Simulation summary

r2SCAN meta-GGA predicts that Al2PuCmO6 (Cm) has an electron density of states mass of 6.2 m_e, an effective density of conduction states at 300 K of 3.9e+20 per cm³, a distance to the next conduction band of its spin of 0.01 eV, a distance to the conduction bottom of the other spin of 1.16 eV, a hole mass of 5.3 m_e and a hole density of states mass of 3.7 m_e.
r²SCAN+U gives NiSbAsO6 (P-31c) (remark: without LO-TO splitting) a highest zone-center phonon frequency of 733 cm⁻¹.
r2SCAN meta-GGA predicts that orthorhombic Ca4AsCl5 (Cmmm, No. 65) has a bulk modulus of 35 GPa.
r²SCAN+U+rVV10 predicts that monoclinic TlMnIBr2 (P21/m, No. 11) has an electron density of states mass of 1.2 m_e, an effective density of conduction states at 300 K of 3.4e+19 per cm³, a distance to the next conduction band of its spin of 0.36 eV, a hole mass of 1.3 m_e, a hole density of states mass of 2.5 m_e and an effective density of valence states at 300 K of 9.6e+19 per cm³.
r2SCAN meta-GGA predicts that tetragonal ordered AlAs0.75P0.25 (I-42m, No. 121) has a formation energy of -0.65 eV per atom.
r²SCAN with spin–orbit coupling gives BaAcF5 (C2/c) a valence spin splitting of 0.00 meV, a valence spin splitting coefficient α of 0.00 eV Å, a conduction spin splitting of 0.00 meV and a conduction spin splitting coefficient α of 0.00 eV Å.
r²SCAN+rVV10 gives trigonal Sb(SO4)2 (P-3m1, No. 164) a states at Fermi level with spin-orbit coupling of 0.18 per eV per atom.
HSE06 hybrid DFT predicts that Sr2P2O7 (C2/m) has a calculated band gap of 6.73 eV.
r²SCAN+rVV10 gives orthorhombic Sr5Mg2Sb5F (Cmcm, No. 63) a bulk over shear modulus of 1.52, a longitudinal sound speed of 4.03 km/s, a transverse sound speed of 2.39 km/s, a mean sound speed of 2.64 km/s, a Debye temperature of 253 K and a minimum lattice thermal conductivity of 0.51 W/(m K).
HSE06 with spin–orbit coupling gives the junction between AlSb and AlAsSb (Sb fraction 0.5625), (001) orientation, at the in-plane lattice constant of InP0.75Sb0.25 an electron barrier from the first layer into the second of -0.225 eV, a hole barrier from the first layer into the second of 0.262 eV, a calculated first layer's gap of 1.35 eV and a calculated second layer's gap of 1.39 eV.
r²SCAN+rVV10 gives Al3Te3I (Pnma) a rms displacement along one axis at 0 K (Al) of 0.057 Å, a rms displacement along one axis at 0 K (Te) of 0.043 Å and a rms displacement along one axis at 0 K (I) of 0.050 Å.
r2SCAN meta-GGA predicts that orthorhombic La4Au2O (Cmce, No. 64) has a unscreened plasma energy of free electrons of 2.34 eV, a least unscreened plasma energy over polarisations of 1.45 eV, a lowest plasmon of 11.84 eV, a plasmonic quality −ε1/ε2 at 633 nm of 0.38, a sunlight absorbed by an opaque piece of 43 % and a daylight through a 10 nm film of 35 %.
r²SCAN with HSE06 band edges gives the AlRe/a-Al2O3 interface (remark: a learned potential made the glass; doubtful) a hole barrier of 4.407 eV.
r2SCAN meta-GGA gives tetragonal CaRh2PdB (P4/mmm, No. 123) a resistivity times mean free path along worst axis of 16.5 ×10⁻¹⁶ Ω m² and a spin polarisation of current of -17 %.
r2SCAN meta-GGA predicts that the Ge_Mn–Mn_Ge double antisite in trigonal La6MnGe2S14 (P3, No. 143) (charge: 0) has an energy to exchange two nearby atoms of 2.00 eV.
r²SCAN+U predicts that Tl2U3TaO12 (P-1) has a magnetisation of 0.035 T.
r²SCAN+rVV10 gives non-crystalline (SiO2)0.895(Al2O3)0.105 (remark: a learned potential made the glass) a harmonic heat capacity (100 K) of 0.264 J/(g K), a harmonic heat capacity (150 K) of 0.416 J/(g K), a harmonic heat capacity (200 K) of 0.545 J/(g K), a harmonic heat capacity (250 K) of 0.653 J/(g K), a harmonic heat capacity (300 K) of 0.744 J/(g K) and a harmonic heat capacity (400 K) of 0.882 J/(g K).
r2SCAN meta-GGA predicts that monoclinic Hf2V2C3 (C2/m, No. 12) has a unscreened plasma energy of free electrons of 3.30 eV, a least unscreened plasma energy over polarisations of 2.61 eV, a lowest plasmon of 21.81 eV, a plasmonic quality −ε1/ε2 at 633 nm of 0.01, a sunlight absorbed by an opaque piece of 48 % and a daylight through a 10 nm film of 30 %.
r²SCAN+U ΔSCF, scaled to measurement gives BaAlH5 (Pna21) an estimated energy of Ce³⁺'s lowest 4f-5d absorption of 3.37 eV.
r2SCAN meta-GGA gives BaGeSi3O9 (P-6c2) (at 300 K) a cubic forces at classical thermal displacements percent of harmonic of 13, a four phonon percent of heat carrying phonons scattering of 8 and a tunnelling percent of conductivity of 11.
r²SCAN with spin–orbit coupling predicts that Mn2Fe2NiIrAl2 (P-4m2) has a magnetic anisotropy constant of 2.43 MJ/m³ and a magnetic anisotropy energy of 0.30 meV per magnetic atom.
r2SCAN meta-GGA predicts that cubic TaBe2 (Fd-3m, No. 227) has a volume of 11.5 Å³ per atom.
HSE06 with spin–orbit coupling predicts that electrons in Y2O2(O2) (C2/m) has a Seebeck coefficient at 900 K (doping 1e+18 per cm³) of -776 μV/K, a Seebeck coefficient at 900 K (doping 1e+19 per cm³) of -578 μV/K, a Seebeck coefficient at 900 K (doping 1e+20 per cm³) of -380 μV/K and a Seebeck coefficient at 900 K (doping 1e+21 per cm³) of -189 μV/K.
HISS gives Sr3ZrTiRuO9 (Amm2) a largest spin moment on one atom of 1.374 μB.